First-principles data

Calculations on Ba2Se3 (P-1) with r2SCANh yield a unit cell volume of 171.0 Å³, a number of formula units Z of 1 and a volume per atom of 34.20 Å³. Calculations on SnScO$_2$ (R$\bar{3}$m) with r2SCAN yield a unit cell volume (hexagonal axes) of 178.4 Å³ and a number of formula units Z of 3. Calculations on Pd$_2$NpSi$_2$ (I4/mmm) with HSE06 (remark: not the ground state) yield a volume of the unit cell of 174.6 Å³ and a number of atoms in the cell of 10. With HSEsol, we obtain for Be$_2$SeS (Pna2$_1$) a cell volume of 246.1 Å³, a number of formula units Z of 4 and a volume per atom of 15.38 Å³. With SG4, we obtain for Mo$_2$BGe (P6$_3$/mmc) a unit-cell volume (Z = 2) of 106.3 Å³. With r2SCAN, we obtain for VNbK$_6$Se$_8$ (R3) a unit cell volume (hexagonal axes) of 1536 Å³ and a number of atoms in the cell of 48. Calculations on CuAg$_3$S$_2$ (I4$_1$/amd) with vdW-DF-cx yield a cell volume (48 atoms) of 829.9 Å³. Calculations on rock-salt InN with r2SCAN yield a cell volume V of 100.9 Å³ and a number of formula units Z of 4. With r2SCAN, we obtain for Bi5Ru2O12 (C2/m) a unit cell volume of 547.2 Å³ and a number of formula units Z of 2. Calculations on Lu3O4I (P4/mmm) with r2SCAN yield a cell volume V of 137.2 Å³, a number of formula units Z of 1 and a volume per atom of 17.15 Å³. With PBEsol, we obtain for K2NiF4-type Ca2SiO4 (I4/mmm) a cell volume (14 atoms) of 147.3 Å³. Calculations on SnAlY$_2$Si$_2$ (C2/m) with PBEsol yield a cell volume V of 246.3 Å³ and a number of atoms in the cell of 12. Calculations on AlGaNAs (P3m1) with PBE yield a unit cell volume of 66.43 Å³ and a number of atoms in the cell of 4. With HSEsol, we obtain for Pt$_3$YP (P4mm) a conventional cell volume of 84.20 Å³ and a number of atoms in the cell of 5. With r2SCAN, we obtain for Ba2ThTiO6 (P4/mmm) a cell volume of 157.5 Å³ and a number of atoms in the cell of 10. With r2SCAN+D3(BJ)-ATM, we obtain for MgCuAgSiSe$_4$ (I$\bar{4}$) a volume of the conventional unit cell (Z = 2) of 370.4 Å³. Calculations on HAlS$_2$ (R3m) with LDA yield a unit cell volume (hexagonal axes) of 190.1 Å³ and a number of atoms in the cell of 12. With optPBE-vdW, we obtain for Tl$_4$Ga$_3$InSe$_8$ (P3m1) a volume of the conventional unit cell of 482.4 Å³, a number of atoms in the cell of 16 and a volume per atom of 30.15 Å³. With r2SCAN+rVV10, we obtain for InBaN (P4/nmm) a volume of the conventional unit cell of 141.0 Å³ and a number of atoms in the cell of 6. Calculations on Al$_2$CuRu (Cmme) with MACE-MPA-0 (machine-learned potential) yield a volume of the unit cell (Z = 4) of 216.5 Å³. Calculations on KGaPo2 (I4/mcm) with HSE06 yield a cell volume (Z = 4) of 563.8 Å³. With PBE, we obtain for SnGeSi2P4 (I-4) a volume of the unit cell (16 atoms) of 336.7 Å³. With PBE, we obtain for Lu2ScCd9 (P-3m1) a unit cell volume of 276.9 Å³, a number of formula units Z of 1 and a volume per atom of 23.07 Å³. Calculations on AlSc$_3$C$_2$ (P6$_3$/mmc) with r2SCAN yield a cell volume V of 196.6 Å³, a number of atoms in the cell of 12 and a volume per atom of 16.38 Å³.